| formula | symmetry | functional | result |
|---|---|---|---|
| Al<sub>3</sub>GaAs<sub>4</sub> | Pm-3m | PET-OMat-S (machine-learned potential) | unit cell volume 151.0 Å³; number of formula units Z 1; volume per atom 18.88 Å³ |
| AgAl<sub>2</sub>S<sub>3</sub>I | Cm | LDA | unit cell volume (Z = 2) 320.3 Å³ |
| ZnSnGeO5 | C2/c | SG4 | cell volume 418.5 Å³; number of formula units Z 4 |
| Na3BiSe3 | P213 | PET-OMat-S+D3(BJ) (machine-learned potential) | unit cell volume 677.3 Å³; number of formula units Z 4; volume per atom 24.19 Å³ |
| Sr<sub>2</sub>SbCl | P3m1 | PBE | unit-cell volume 163.1 Å³; number of formula units Z 1 |
| CdCN<sub>2</sub> | R-3m | PBEsol | cell volume (hexagonal axes, 12 atoms) 156.2 Å³ |
| FeCo<sub>6</sub> | R-3m | r2SCAN | conventional cell volume (hexagonal axes) 232.9 Å³; number of atoms in the cell 21 |
| ZrPbGeSiO<sub>8</sub> | I-4 | r2SCAN | conventional cell volume (24 atoms) 254.4 Å³ |